Within r2SCAN meta-GGA, Na<sub>3</sub>IrH<sub>6</sub> (No. 62) is found to have a wavenumber of the highest-lying longitudinal polar phonon of 2142 cm^-1.
MgFeP<sub>2</sub>O<sub>7</sub> (No. 2) was studied in r2SCAN+U, where its crystallographic density D<sub>x</sub> equals 3.48 g cm⁻³ and its signed distance to the hull of all other phases (positive above) equals -3 meV per atom.
CmTiO<sub>4</sub> (No. 13) was studied in r2SCAN meta-GGA, where its curium 6d projected DOS at the Fermi energy per eV per curium atom equals 0.031, its curium 5f projected DOS at the Fermi energy per eV per curium atom equals 0.72, its Ti 3d partial density of states at the Fermi level per eV per Ti atom equals 0.068 and its O 2p partial density of states at the Fermi level per eV per O atom equals 0.29.
Within r2SCAN with HSE06 band edges, an O<sub>F</sub> center in barium silicofluoride (BaSiF<sub>6</sub>) (No. 166) (at the chemical potential limit most favorable to the defect) is found to have a formation energy with the Fermi level at midgap of 1.22 eV.
The (011) surface of Ba8AgTa7O16N8 (P4mm) was studied in r2SCAN meta-GGA, where its γ<sub>surf</sub> equals 0.95 J/m2.
Within r2SCAN+rVV10, a random alloy of Pb0.745Zn0.255S (Fm-3m) (remark: The cell didn't keep the structure that is given, since its atoms moved up to 0.9 Å from their sites, so its values are those of a distorted form) is found to have an average Pb–S bond length of 3.00 Å and an average Zn–S bond length of 2.80 Å.
2-manganese tetraphosphide was studied in r2SCAN meta-GGA, where its fixed-lattice el-ph contribution to dE_g/dT at 300 K equals -0.21 meV/K, its explicit (electron-phonon) part of the zero-point shift of E<sub>g</sub> equals -72 meV and its electron-phonon renormalization of the band gap at 300 K (fixed lattice) equals -103 meV.
Within r2SCAN+U, CaV2O(PO4)2 (Pnma) is found to have an average Bader charge of Ca of 1.68 e, an average Bader charge of V of 2.01 e, an average Bader charge of P of 3.89 e and an average Bader charge of O of -1.50 e.
Within r2SCAN meta-GGA, HfTaAl<sub>2</sub> (No. 123) is found to have an a of 4.112 Å, a c-axis length of 4.141 Å, a crystallographic density D<sub>x</sub> of 9.805 g cm⁻³ and a nearest-neighbor distance averaged over all atoms of 2.908 Å.
Within DFT (PBEsol), a (110) film of Sr3MgIn2 (about 9 Å thick, with Sn for the outermost In) is found to have an electronic DOS in a window of about ±0.2 eV centered on the Fermi energy of 0.631 states/eV per atom.
La2ScMgO (P4/mmm) was studied in r2SCAN meta-GGA, where its incompressibility equals 57 GPa.
Ti<sub>4</sub>C<sub>2</sub>SbAs (No. 187) was studied in r2SCAN meta-GGA, where its G equals 87.2 GPa, its Young's modulus E equals 222 GPa, its Poisson coefficient equals 0.27, its crystallographic density D<sub>x</sub> equals 6.08 g cm⁻³, its hydrostatic bulk modulus equals 161 GPa and its A<sub>U</sub> equals 0.46.
CsKSb<sub>2</sub>SSe<sub>3</sub> (No. 1) (biaxial ε<sub>∥</sub> = -0.75%, (001) plane) was studied in DFT-LDA, where its computed minimum direct band gap equals 1.553 eV.
Within r2SCAN meta-GGA, thiospinel CuHf<sub>2</sub>S<sub>4</sub> is found to have a formation enthalpy of -1.51 eV atom⁻¹.
C10H18AgN3O6 (P-1, no. 2) was studied in r2SCAN+rVV10, where its 4d orbital population per Ag atom (occupied states) equals 9.8, its centroid of the occupied Ag 4d PDOS (E<sub>VBM</sub> = 0) equals -2.07 eV, its 2p orbital population per C atom (occupied states) equals 2.7, its centroid of the occupied C 2p PDOS (E<sub>VBM</sub> = 0) equals -5.36 eV, its 2p orbital population per O atom (occupied states) equals 4.7 and its centroid of the occupied O 2p PDOS (E<sub>VBM</sub> = 0) equals -4.26 eV.
Within r2SCAN+U+rVV10, FeCr2O8(NO2) (C2/m) is found to have a computed energy gap of 2.11 eV.
LiPuBr<sub>6</sub> (No. 12) was studied in r2SCAN+rVV10, where its effective DOS N<sub>v</sub> (T = 300 K) equals 3e+20 cm⁻³ and its valence-band separation E<sub>v1</sub> − E<sub>v2</sub> within the VBM spin channel equals 0.01 eV.
Y<sub>6</sub>AlS<sub>5</sub> (No. 12) was studied in r2SCAN meta-GGA, where its G equals 53.2 GPa, its Young's modulus E equals 132 GPa, its Poisson coefficient equals 0.24, its crystallographic density D<sub>x</sub> equals 4.49 g cm⁻³, its hydrostatic bulk modulus equals 84.0 GPa and its A<sub>U</sub> equals 0.92.
Within r2SCAN meta-GGA, La<sub>3</sub>In<sub>2</sub>Ga<sub>3</sub>O<sub>12</sub> (No. 230) (at a temperature of 300 K) is found to have a frequency ω at which the normalized cumulative κ<sub>L</sub> reaches 50% of 44 cm^-1 and a frequency ω at which the normalized cumulative κ<sub>L</sub> reaches 90% of 119 cm^-1.
Within SevenNet-l3i5 (machine-learned potential), MgHg<sub>5</sub>Se<sub>4</sub>Te<sub>2</sub> (No. 157) is found to have a formation enthalpy of -0.33 eV atom⁻¹.
A (10-10) slab of Mg<sub>3</sub>Y<sub>3</sub>Zn<sub>2</sub>Al (No. 189) (19.7 Å thick) was studied in HISS, where its electronic DOS in a window of about ±0.2 eV centered on the Fermi energy equals 0.550 states/eV per atom.
Within r2SCAN meta-GGA, Ca<sub>3</sub>La<sub>2</sub>Y<sub>2</sub> (No. 65) is found to have a crystallographic density D<sub>x</sub> of 3.52 g cm⁻³.
CuSe<sub>2</sub>(010)/Sm<sub>2</sub>O<sub>2</sub>S(01-11) was studied in r2SCAN+rVV10 (remark: this method failed a lab check: work of separation), where its work of separation equals 0.46 J/m2.
Within r2SCAN meta-GGA, a V<sub>Au</sub><sup>0</sup> center in gold (Au) (No. 225) (under gold-rich conditions) is found to have a formation energy of the unrelaxed defect of 0.59 eV.
InAlS<sub>3</sub> (No. 11) was studied in r2SCAN+rVV10, where its average volume of indium atoms by Bader partitioning equals 18.2 Å³, its average volume of aluminum atoms by Bader partitioning equals 4.8 Å³ and its average volume of sulfur atoms by Bader partitioning equals 28.9 Å³.
Pt7Al (Fm-3m) (at 2 GPa) was studied in DFT (PBEsol) (remark: doubtful), where its electronic DOS in a window of about ±0.2 eV centered on the Fermi energy equals 1.055 states/eV per atom.
RbCrTeS (No. 8) was studied in PBEsol+DMFT, where its largest screened d-shell local moment in the paramagnetic phase equals 3.305 μ_B and its maximum instantaneous local moment of a d shell equals 3.499 μ_B.
Sc<sub>6</sub>Rh<sub>7</sub>Al<sub>16</sub> (No. 225) was studied in r2SCAN meta-GGA, where its magnetization M equals 0.00 μB per atom.
Within HSE06 hybrid DFT, AuAlSe2 (C2) is found to have a computed energy gap of 2.47 eV.
A V<sub>Te</sub> center in W<sub>2</sub>MoTe<sub>2</sub>Se<sub>4</sub> (No. 187) (at the chemical potential limit most favorable to the defect) was studied in r2SCAN+rVV10 with HSE06 band edges, where its formation energy with the Fermi level at midgap equals 1.57 eV.
HfTe2S6 (C2/m) was studied in HSE06 hybrid DFT, where its computed energy gap equals 1.42 eV.
Within r2SCAN+rVV10, Ba<sub>2</sub>BiAs<sub>2</sub> (No. 65) is found to have an average volume of barium atoms by Bader partitioning of 28.2 Å³, an average volume of bismuth atoms by Bader partitioning of 44.9 Å³ and an average volume of arsenic atoms by Bader partitioning of 29.1 Å³.